Simulation summary

We ran r²SCANh on Ca23HfSn4O32 in Amm2 and found that its formation energy per atom is -3.0 eV atom⁻¹.
We ran r2SCAN meta-GGA on NiCr₅S₈ in P-1, no. 2 and found that its rigidity modulus is 51.4 GPa, its elastic modulus (E) is 128 GPa, its Poisson's ratio (μ) is 0.25, its mass density is 4.09 g/cc, its modulus of hydrostatic compression is 83.3 GPa and its universal elastic anisotropy (AU) is 0.20.
We ran r2SCAN meta-GGA on Sc₂MgGa₂ in P4/mbm, no. 127 and found that its width of the energy range where the principal components of Re ε differ in sign is 0.00 eV and its absorptive part ε2 of the interband dielectric function averaged from 800 to 2500 nm is 34.
We ran HSE06 hybrid DFT on Rb₂Ba₂UO₆ in C2/m, no. 12 and found that its calculated minimum direct band gap is 4.13 eV, its calculated band gap with SOC is 3.82 eV and its calculated direct gap Eg,dir with spin-orbit coupling included is 3.82 eV.
When Sr₂LaMg₉ in R-3m, no. 166 is calculated with r2SCAN meta-GGA, the C11 is 53.4 GPa, the C12 is 23.5 GPa, the C13 is 19.5 GPa, the C33 is 61.2 GPa, the C44 is 20.5 GPa and the C14 is 2.6 GPa.
When La₆SnAs₄ in Cmcm, no. 63 is calculated with r²SCAN+rVV10, the Bader volume averaged over La sites is 25.9 Å^3, the Bader volume averaged over Sn sites is 49.2 Å^3 and the Bader volume averaged over As sites is 35.7 Å^3.
We ran HSE06+SOC on electrons in CrW3O12 in P1 and found that its peak τ-scaled power factor σS²/τ at 300 K is 17 ×10¹⁰ W/(m K² s), its peak τ-scaled power factor σS²/τ at 600 K is 23 ×10¹⁰ W/(m K² s) and its peak τ-scaled power factor σS²/τ at 900 K is 22 ×10¹⁰ W/(m K² s).
When Zr₄Co₃Rh in Pm, no. 6 is calculated with r2SCAN meta-GGA, the volume magnetization μ0M is 0.012 T and the spin polarisation P(EF) is -3 %.
We ran r2SCAN meta-GGA on Mg₅In₆Sn in Immm, no. 71 and found that its reflectance (λ = 450 nm) is 86 %, its reflectance (λ = 550 nm) is 86 %, its reflectance (λ = 633 nm) is 86 % and its reflectance (λ = 650 nm) is 87 %.
When CdZn2SeTe2 in P3m1 (+1.5% uniaxial strain along [11-20]) is calculated with DFT-LDA (remark: doubtful: the gap is so narrow that the bands may be crossed or inverted), the calculated minimum direct band gap is 0.028 eV.
We ran r2SCAN meta-GGA on Zr₉W₄Ni in P6₃/mmc, no. 194 and found that its colour parameter L* is 80, its a* value is 1, its b* is 2 and its C* is 2.
We ran r2SCAN meta-GGA on BiTeO₄ in Cc, no. 9 and found that its calculated direct gap Eg,dir with spin-orbit coupling included is 3.03 eV.
When C₁₈H₂₆N₆O₁₀ in P-1, no. 2 is calculated with r²SCAN+rVV10, the 2p-projected electron count per C site in the occupied bands is 2.6, the centroid of the occupied C 2p PDOS (E_VBM = 0) is -5.07 eV, the 1s-projected electron count per H site in the occupied bands is 0.6, the centroid of the occupied H 1s PDOS (E_VBM = 0) is -5.70 eV, the 2p-projected electron count per O site in the occupied bands is 4.7 and the centroid of the occupied O 2p PDOS (E_VBM = 0) is -3.08 eV.
We ran r2SCAN meta-GGA on double perovskite La₂MgTiO₆ and found that its hole Fröhlich polaron binding energy is 260 meV and its electron Fröhlich polaron binding energy is 283 meV.
We ran r2SCAN meta-GGA on Sc₂MgHf₂ in R-3m, no. 166 and found that its calculated Eg is 0.0 eV.
We ran r2SCAN meta-GGA on PdZn₂ in C2/c, no. 15 and found that its Pd-site Vzz is 1.20 ×10²¹ V/m², its Pd quadrupolar asymmetry parameter ηQ is 0.38, its Pd quadrupolar coupling magnitude is 19.1 MHz, its highest ν_NQR(Pd) is 5.57 MHz, its Zn-site Vzz is 3.65 ×10²¹ V/m² and its Zn quadrupolar asymmetry parameter ηQ is 0.96.
When Ti2Pd3 in C2/m is calculated with r2SCAN meta-GGA, the magnetic moment per atom is 0.3 μB per atom.
When Cs3NiO3 in P21/c (temperature: 300) is calculated with Boltzmann equation in r²SCAN+U (remark: without scattering by spins), the mean phonon thermal conductivity κph at 300 K calculated using r2SCAN with a Hubbard U correction is 0.49 W/(m·K), the r2SCAN+U BTE phonon thermal conductivity κph in the direction of poorest heat conduction at 300 K is 0.44 W/(m·K) and the ratio of κph along the most conductive direction to that along the least conductive (300 K, Boltzmann equation, r²SCAN+U) is 1.34.
When ordered Cd₀.₂₅Hg₀.₇₅S in R3m, no. 160 is calculated with PBE0, the calculated Eg is 1.3 eV.
We ran r²SCAN+rVV10 on AgTi₂Te₄ in P-1, no. 2 and found that its Bader volume averaged over Ag sites is 19.5 Å^3, its Bader volume averaged over Ti sites is 11.4 Å^3 and its Bader volume averaged over Te sites is 34.7 Å^3.
When a (100) film of Sc2Te (about 8 Å thick) is calculated with DFT-LDA, the workfunction is 3.2 eV.
Measurements on Ag3Sn (Pmmn) find a formation enthalpy of -16.8 kJ/mol, or -0.0435 eV/atom (298 K). When Ag₃Sn in P6₃/mmc, no. 194 is calculated with r2SCAN meta-GGA, the formation energy per atom is 0.0 eV atom⁻¹.
When a KSm(SO₄)₂·H₂O(100) slab in P2₁/c, no. 14 (O (out of OH) termination above O (out of SO), S (out of SO), O, H (out of OH) and O, from the bulk band edges) is calculated with HSE06 hybrid DFT (remark: 4f levels left out), the VBM depth below vacuum is 9.8 eV.
When BaPt₂SnBi in P2₁/m, no. 11 is calculated with r²SCAN+rVV10, the interband part of Im ε(ω) at a photon energy of 3 eV is 8.7 and the interband part of Im ε(ω) at a photon energy of 5 eV is 7.9.
When NiSe2 in P-3m1 is calculated with vdW-DF-cx (remark: without LO-TO splitting), the highest phonon wavenumber at q = 0 (without LO–TO splitting) is 274 cm^-1.
When Pb5ZnS6 in P-3m1 is calculated with HSE06 hybrid DFT, the calculated minimum direct band gap is 0.876 eV and the hole conductivity effective mass (directional harmonic mean) is 0.171 mₑ.
We ran r2SCAN meta-GGA on Ti₃Ru₂Pt in P4/mmm, no. 123 and found that its absorptive part ε2 of the interband dielectric function averaged from 800 to 2500 nm is 33.
When BaZr₄Te₈ in R-3m, no. 166 is calculated with r²SCAN+rVV10, the interband part of Im ε(ω) at a photon energy of 0.5 eV is 1.4, the interband part of Im ε(ω) at a photon energy of 0.75 eV is 2.8, the interband part of Im ε(ω) at a photon energy of 1 eV is 7.4, the interband part of Im ε(ω) at a photon energy of 1.25 eV is 8.0, the interband part of Im ε(ω) at a photon energy of 1.5 eV is 11 and the interband part of Im ε(ω) at a photon energy of 2 eV is 4.1.
When a substitutional Cl impurity at the O site in KTlO₂ in R-3m, no. 166 is calculated with HSE06 hybrid DFT (remark: further charges may be stable), the donor level (1+/0) above Ev is 2.05 eV and the donor level (1+/0) below Ec is 0.03 eV.
When Mg₄Pd₅Pt₄ in I4/m, no. 87 is calculated with r2SCAN meta-GGA, the interband part of Im ε(ω) at a photon energy of 0.5 eV is 85, the interband part of Im ε(ω) at a photon energy of 0.75 eV is 62, the interband part of Im ε(ω) at a photon energy of 1 eV is 50, the interband part of Im ε(ω) at a photon energy of 1.25 eV is 36, the interband part of Im ε(ω) at a photon energy of 1.5 eV is 29 and the interband part of Im ε(ω) at a photon energy of 2 eV is 20.
We ran r2SCAN meta-GGA on the (110) face of two-layer pseudowollastonite (CaSiO₃) (half a plane of CaO₂ termination above O, CaSiO, O, O, CaSi and 2 O, from the bulk band edges) and found that its conduction band minimum below the vacuum level is 1.1 eV.
Experimentally, NdPO4 (P21/c) has a density of 5.43 g/cm³ (monazite, natural mineral, calculated from cell). When monazite-(Nd) (NdPO₄) is calculated with r2SCAN meta-GGA, the mass density is 5.40 g/cc and the decomposition energy (negative if stable) is -174 meV atom⁻¹.